| Formula | Space group | Functional | Volume of the conventional unit cell (6 atoms) [Å³] |
|---|---|---|---|
| SrMgAg2Ga2 | P-3m1 | DFT (PBEsol) | 128.5 |